First-principles data

DFT-r2SCAN gives Zr3Al8C8S2 (P-3m1) a unit cell volume of 283.1 Å³ and a number of formula units Z of 1.

PET-OMat-S (machine-learned potential) gives YScPdPt (Amm2, no. 38) a unit cell volume of 165.8 Å³ and a number of atoms in the cell of 8.

DFT (LDA) gives Sr2FeI6 (Fm-3m) a unit cell volume of 1130 Å³ and a number of formula units Z of 4.

DFT-r2SCAN predicts that Mg2Nb2O7 (C2/m, no. 12) has a unit cell volume (Z = 2) of 295.7 Å³.

BEEF-vdW predicts that KRhS2 (R3m, no. 160) has a unit cell volume (hexagonal axes, 12 atoms) of 250.4 Å³.

DFT-PBEsol predicts that LaTi2In3 (P4/mmm, no. 123) has a unit cell volume of 132.3 Å³ and a number of atoms in the cell of 6.

DFT-r2SCAN gives RbTi2(PO4)3 (R-3c, no. 167) a unit cell volume (hexagonal axes, 108 atoms) of 1421 Å³.

PET-OMat-S (machine-learned potential) predicts that Ag2CuSn (Pmmn) has a unit cell volume of 143.2 Å³ and a number of atoms in the cell of 8.

PET-MAD-S 1.6+D3(BJ) (machine-learned potential) predicts that Al4TeSe2S (P3m1, no. 156) has a unit cell volume of 203.6 Å³ and a number of formula units Z of 1.

DFT-r2SCAN predicts that Ta2NbGaN (Cmc21, no. 36) has a unit cell volume (20 atoms) of 286.9 Å³.

DFT-r2SCAN gives MgAg6Al3 (P21/m) a unit cell volume (Z = 2) of 333.6 Å³.

DFT-HSE06 gives Sr2HfZrO6 (P21/c, no. 14) a unit cell volume of 274.4 Å³ and a number of formula units Z of 2.

EAM (force field) predicts that Fe2Co3Pt3 (P-4m2, no. 115) has a unit cell volume of 98.91 Å³ and a number of formula units Z of 1.

DFT-r2SCAN predicts that NaSr2Ta3O9 (P-3m1, no. 164) has a unit cell volume (15 atoms) of 192.6 Å³.

PET-OMAD-S (machine-learned potential) predicts that IrAl8 (I4/mmm, no. 139) has a unit cell volume (Z = 2) of 275.0 Å³.

DFT-r2SCAN gives Au2TiMoO6 (P4/mmm, no. 123) a unit cell volume (Z = 1) of 118.0 Å³ and a volume per atom of 11.80 Å³.

DFT-HSE06 predicts that TlGa2Al3As6 (P3m1, no. 156) has a unit cell volume of 287.3 Å³ and a number of atoms in the cell of 12.

r²SCAN+D4 predicts that SbSe2 (C2/m) has a unit cell volume (24 atoms) of 665.8 Å³.

EAM (force field) predicts that TiMo (Cmmm, no. 65) (remark: doubtful: it relaxed to a cell whose proportions differ from the given one's by over 8%) has a unit cell volume of 66.07 Å³, a number of formula units Z of 2 and a volume per atom of 16.52 Å³.

DFT-r2SCAN gives NbPtIn (F-43m, no. 216) a unit cell volume (Z = 4) of 242.9 Å³.

DFT-PBEsol predicts that LaNiSi2 (Cmcm) has a unit cell volume of 280.1 Å³ and a number of atoms in the cell of 16.

DFT-r2SCAN gives Ba4NiBiO8 (Cmmm, no. 65) a unit cell volume of 448.5 Å³ and a number of formula units Z of 2.

revPBE+D3(BJ) predicts that antiperovskite Ca3PbO has a unit cell volume of 110.5 Å³ and a number of atoms in the cell of 5.

MACE-MPA-0 (machine-learned potential) predicts that YMn6Sn5Ge (P-6m2, no. 187) has a unit cell volume (Z = 1) of 232.0 Å³.

DFT-r2SCAN gives Mn2W3Sn (Cmmm, no. 65) a unit cell volume of 192.2 Å³ and a number of atoms in the cell of 12.

HSEsol gives ScMg2 (Cmcm, no. 63) a unit cell volume (Z = 4) of 271.0 Å³ and a volume per atom of 22.59 Å³.

DFT-r2SCAN gives SiB5C (Cm, no. 8) a unit cell volume of 236.6 Å³ and a number of formula units Z of 4.

PET-MAD-S 1.6 (machine-learned potential) gives Ti8CN3 (C222) a unit cell volume (24 atoms) of 306.1 Å³ and a volume per atom of 12.75 Å³.

sX-LDA predicts that Ta2MoAu (Fm-3m, no. 225) has a unit cell volume (Z = 4) of 266.3 Å³ and a volume per atom of 16.64 Å³.

DFT-r2SCAN predicts that EuGaBS4 (I222, no. 23) has a unit cell volume (14 atoms) of 294.3 Å³.

r²SCAN+rVV10 gives W6OBr3Cl7 (R32, no. 155) a unit cell volume (hexagonal axes) of 2507 Å³ and a number of atoms in the cell of 102.

DFT-r2SCAN gives UPtSn (P-62m, no. 189) a unit cell volume of 203.8 Å³, a number of atoms in the cell of 9 and a volume per atom of 22.64 Å³.